Calculations on Ir2Ni4Sn2C (space group P4/mmm) with r2SCAN yield a volumetric mass density of 12.29 g/cm³, a mean distance to the closest neighbouring atom of 2.268 Å, a unit-cell edge length a of 3.927 Å, a c lattice constant of 7.609 Å and a mean distance d_avg of the 12 nearest atoms from the Sn site of 2.749 Å.
With r²SCAN+SOC, we obtain for Pb(SeO3)2 (space group P21/c) a S (undoped, highest-σ direction, 900 K) of -870 uV/K and an undoped Seebeck coefficient along the second-best conducting direction at 900 K of -848 uV/K.
Calculations on SmGaSb2 (space group C2221) with r2SCAN yield a ħΩ_p of 3.3 eV, a square root of the mean-square Fermi velocity of 0.77 ×10⁶ m/s, a logarithmic average phonon frequency ω_log of 11 meV, an Allen–Dynes root-mean-square phonon frequency ω2 of 13 meV, an electron-phonon coupling constant λ times mean square phonon energy of 50 meV² and a phonon energy ħω where cumulative λ(ω) reaches λ/2 of 12 meV.
With r2SCAN, we obtain for Ca2Mg5Si8O22F2 (space group C2/m) a modulus of rigidity of 60.4 GPa, a Young's modulus of 147 GPa, a Poisson's ratio (μ) of 0.22, a volumetric mass density of 3.01 g/cm³, an inverse volume compressibility of 82.7 GPa and a universal anisotropy index A^U of 0.60. When it is measured, the density is 3.018 g/cm³ (fluor-tremolite, 293 K, X-ray).